First-principles data

Compound	Space group	Case	Method	Remark	γ_surf [J/m²]
orthorhombic CuGeTa	#62	(001)-oriented surface, 7.4 Å film	HSE12s+SOC	doubtful: it includes the strain energy of another functional's geometry	2.16
monoclinic BeBr₃Tl	#12	(001)-oriented surface, 5.4 Å film	DFT (PBEsol)	-	0.03